BEEF-vdW gives Mn2InGa2 (Cmmm) (remark: not the ground state) a cell volume of 171.6 Å³ and a number of atoms in the cell of 10.
MACE-MPA-0 (machine-learned potential) predicts that Zr2Co2In (P4/mbm) has a cell volume V of 170.2 Å³, a number of atoms in the cell of 10 and a volume per atom of 17.02 Å³.
r2SCAN+SOC predicts that Ag3In2 (P-3m1) has a volume of the conventional unit cell (Z = 1) of 105.2 Å³ and a volume per atom of 21.03 Å³.
PET-OMAD-S (machine-learned potential) gives VFe2In (Fm-3m) a conventional cell volume of 204.1 Å³, a number of atoms in the cell of 16 and a volume per atom of 12.75 Å³.
r2SCAN+rVV10 gives SnGe3Pb5C (R3m) a unit cell volume (hexagonal axes, Z = 3) of 815.4 Å³.
GGA-PBE gives NiAs-type MoN (P63/mmc) a cell volume V of 40.24 Å³ and a number of atoms in the cell of 4.
r2SCAN+rVV10 predicts that Mg2ZrN2 (P-3m1) has a volume of the unit cell of 67.85 Å³ and a number of atoms in the cell of 5.
HSE predicts that CoIn4 (Im-3m) has a conventional cell volume (10 atoms) of 235.5 Å³.
PET-OMat-S (machine-learned potential) predicts that NiCuAl2 (P4/mmm) has a volume of the unit cell of 50.11 Å³ and a number of formula units Z of 1.
r²SCAN gives YPt2Si (Pnma) a unit cell volume (Z = 4) of 279.1 Å³.
GGA-PBE gives hcp Pt (P63/mmc) a cell volume V (2 atoms) of 31.53 Å³ and a volume per atom of 15.77 Å³.
MACE-MPA-0 (machine-learned potential) predicts that zircon-type CaCrO4 has a unit cell volume of 346.0 Å³, a number of formula units Z of 4 and a volume per atom of 14.42 Å³.